At the revTPSS level, Sc4AlGaN6 [Cmmm] shows a volume of the unit cell (24 atoms) of 259.0 Å³. According to r²SCANh, NaOsF6 [R-3, no. 148] has a volume of the unit cell (hexagonal axes, 24 atoms) of 313.2 Å³ and a volume per atom of 13.05 Å³. According to r2SCAN meta-GGA, CuPd2F6 [P21/c, no. 14] has a volume of the unit cell of 236.2 Å³ and a number of formula units Z of 2. According to rev-vdW-DF2, Cs2Cu2GeS4 [C222, no. 21] has a volume of the unit cell of 473.2 Å³ and a number of formula units Z of 2. According to SevenNet-l3i5 (machine-learned potential), Ti3Nb [Amm2, no. 38] (remark: doubtful: it relaxed to a cell whose proportions differ from the given one's by over 8%) has a volume of the unit cell of 139.1 Å³ and a number of formula units Z of 2. At the r²SCAN+U level, BaMoO3 [P4/mmm, no. 123] shows a volume of the unit cell of 136.1 Å³ and a number of atoms in the cell of 10. At the HSEsol level, MgCd2O3 [P-3m1, no. 164] shows a volume of the unit cell (6 atoms) of 68.82 Å³ and a volume per atom of 11.47 Å³. At the PBE+rVV10L level, AlN [P63/mmc] shows a volume of the unit cell of 62.63 Å³ and a number of formula units Z of 2. At the r²SCAN+D4 level, Cs2CaCl2I2 [I4/mmm, no. 139] shows a volume of the unit cell of 568.0 Å³ and a number of formula units Z of 2. At the MACE-MPA-0 (machine-learned potential) level, silicon carbide [I212121, no. 24] (remark: doubtful: it relaxed to a cell whose proportions differ from the given one's by over 8%) shows a volume of the unit cell (16 atoms) of 176.9 Å³. At the r2SCAN meta-GGA level, MnCoGa2 [P4/mmm] shows a volume of the unit cell of 51.20 Å³ and a number of atoms in the cell of 4. According to r2SCAN meta-GGA, Mn4Ir2Co [R-3m, no. 166] has a volume of the unit cell (hexagonal axes) of 309.6 Å³ and a number of formula units Z of 3. According to PET-MAD-S 1.6 (machine-learned potential), CaPdN [P4/mmm, no. 123] has a volume of the unit cell of 48.93 Å³ and a number of formula units Z of 1. At the HSE06 hybrid DFT level, Ni2CuAl3 [P3m1, no. 156] shows a volume of the unit cell of 77.91 Å³ and a number of formula units Z of 1. At the DFT-LDA level, SrCa6Si [P4/mmm, no. 123] shows a volume of the unit cell of 258.7 Å³ and a number of atoms in the cell of 8. According to SevenNet-0 (machine-learned potential), bismuth vanadate [P-4m2, no. 115] (remark: doubtful: it relaxed to a cell whose proportions differ from the given one's by over 8%) has a volume of the unit cell of 74.32 Å³ and a number of atoms in the cell of 6.